Simulation summary

With r²SCAN+rVV10, we obtain for hole self-trapping in K3Na2SnP3 (Cmce, #64) an energy gain upon self-trapping of 0.09 eV, an energy level above the valence band maximum of 0.38 eV and an energy cost of the lattice distortion of 0.29 eV.
Calculations on hole self-trapping in SrBi6O4(PO4)4 (P-1, #2) with r²SCAN yield an energy gain upon self-trapping of 0.52 eV, an energy level above the valence band maximum of 1.80 eV and an energy cost of the lattice distortion of 1.28 eV.
With r²SCAN, we obtain for hole self-trapping in Bi10O12(SeO4)3 (C2, #5) an energy gain upon self-trapping of 0.50 eV, an energy level above the valence band maximum of 1.23 eV and an energy cost of the lattice distortion of 0.73 eV.
With r²SCAN+rVV10, we obtain for hole self-trapping in TaI2Cl2 (Immm, #71) an energy gain upon self-trapping of 0.31 eV, an energy level above the valence band maximum of 0.76 eV and an energy cost of the lattice distortion of 0.45 eV.